When Sc5HfPd4 (P4/mmm) is calculated with r2SCAN, the mean Sc Bader volume is 11.5 Å^3, the mean Hf Bader volume is 31.2 Å^3 and the mean Pd Bader volume is 25.1 Å^3. We ran r2SCAN on Ag2Be2F7 (C2/m) and found that its mean Ag Bader volume is 18.1 Å^3, its mean Be Bader volume is 1.3 Å^3 and its mean F Bader volume is 14.5 Å^3. When Sc12Co6In (Im-3) is calculated with r2SCAN, the mean Sc Bader volume is 13.9 Å^3, the mean Co Bader volume is 24.2 Å^3 and the mean In Bader volume is 42.0 Å^3. We ran r2SCAN on Sr2La2MgRuO8 (P4/mmm) and found that its mean Sr Bader volume is 15.8 Å^3, its mean La Bader volume is 18.6 Å^3, its mean Mg Bader volume is 4.0 Å^3, its mean Ru Bader volume is 10.2 Å^3 and its mean O Bader volume is 13.3 Å^3. When NiAs-type nickel monosulfide is calculated with r2SCAN, the mean Ni Bader volume is 9.8 Å^3 and the mean S Bader volume is 18.2 Å^3. When Sb3Te2S2 (C2/m) is calculated with r2SCAN+rVV10, the mean Sb Bader volume is 24.1 Å^3, the mean Te Bader volume is 38.4 Å^3 and the mean S Bader volume is 28.3 Å^3. When NiMn2S4 (Fd-3m) is calculated with r2SCAN, the mean Ni Bader volume is 12.7 Å^3, the mean Mn Bader volume is 9.6 Å^3 and the mean S Bader volume is 21.5 Å^3. When Ba3Mn2Ge4O14 (C2) is calculated with r2SCAN+U, the mean Ba Bader volume is 24.0 Å^3, the mean Mn Bader volume is 8.3 Å^3, the mean Ge Bader volume is 8.0 Å^3 and the mean O Bader volume is 15.2 Å^3. When Sc3BSb (Pm-3m) is calculated with r2SCAN, the mean Sc Bader volume is 12.2 Å^3, the mean B Bader volume is 20.9 Å^3 and the mean Sb Bader volume is 41.7 Å^3. When YZn5 (P6/mmm) is calculated with r2SCAN, the mean Y Bader volume is 16.6 Å^3 and the mean Zn Bader volume is 16.5 Å^3. We ran r2SCAN on HfZr2Ni3PdAs4 (Pm) and found that its mean Hf Bader volume is 13.6 Å^3, its mean Zr Bader volume is 13.8 Å^3, its mean Ni Bader volume is 13.1 Å^3, its mean Pd Bader volume is 19.0 Å^3 and its mean As Bader volume is 20.9 Å^3. When LaNi3Ga2 (P6/mmm) is calculated with r2SCAN, the mean La Bader volume is 20.8 Å^3, the mean Ni Bader volume is 14.8 Å^3 and the mean Ga Bader volume is 14.1 Å^3. When Y3Rh3InSn2 (Amm2) is calculated with r2SCAN, the mean Y Bader volume is 15.3 Å^3, the mean Rh Bader volume is 24.6 Å^3, the mean In Bader volume is 22.5 Å^3 and the mean Sn Bader volume is 23.5 Å^3. We ran r2SCAN+rVV10 on C6H2O2F4 (P21/c) and found that its mean C Bader volume is 7.7 Å^3, its mean H Bader volume is 1.6 Å^3, its mean O Bader volume is 15.9 Å^3 and its mean F Bader volume is 14.9 Å^3. When CeScSi (I4/mmm) is calculated with r2SCAN, the mean Ce Bader volume is 25.3 Å^3, the mean Sc Bader volume is 15.2 Å^3 and the mean Si Bader volume is 33.1 Å^3. We ran r2SCAN+rVV10 on SrPaBr6 (C2/c) and found that its mean Sr Bader volume is 19.6 Å^3, its mean Pa Bader volume is 20.7 Å^3 and its mean Br Bader volume is 42.5 Å^3. We ran r2SCAN on LiScTiO4 (Imma) and found that its mean Li Bader volume is 3.5 Å^3, its mean Sc Bader volume is 8.3 Å^3, its mean Ti Bader volume is 6.8 Å^3 and its mean O Bader volume is 15.1 Å^3. We ran r2SCAN on Hf4NiP (P4/mcc) and found that its mean Hf Bader volume is 17.4 Å^3, its mean Ni Bader volume is 17.8 Å^3 and its mean P Bader volume is 19.4 Å^3. When PtAu2F8 (P-1) is calculated with r2SCAN+rVV10, the mean Pt Bader volume is 12.2 Å^3, the mean Au Bader volume is 18.0 Å^3 and the mean F Bader volume is 12.9 Å^3. When C14 Laves phase ScTc2 is calculated with r2SCAN, the mean Sc Bader volume is 10.8 Å^3 and the mean Tc Bader volume is 19.8 Å^3. We ran r2SCAN+U on ordered In0.5Al0.5CrO3 (R3) and found that its mean In Bader volume is 11.3 Å^3, its mean Al Bader volume is 3.3 Å^3, its mean Cr Bader volume is 7.8 Å^3 and its mean O Bader volume is 11.8 Å^3. We ran r2SCAN on Co5Ni6Ir (Immm) and found that its mean Co Bader volume is 10.4 Å^3, its mean Ni Bader volume is 10.7 Å^3 and its mean Ir Bader volume is 16.1 Å^3. We ran r2SCAN+rVV10 on beta-polonium and found that its mean Po Bader volume is 36.4 Å^3. When SrFeTeO6 (P-31c) is calculated with r2SCAN+U, the mean Sr Bader volume is 17.7 Å^3, the mean Fe Bader volume is 7.0 Å^3, the mean Te Bader volume is 8.6 Å^3 and the mean O Bader volume is 15.1 Å^3.